Formula; Symmetry; Functional; Remark; HSE06 frequency of the most intense IR mode [cm^-1]
monoclinic BaSrMg2Zn2P4; P2_1/m; HSE06; with a line 99% as strong at 165 cm⁻¹; 285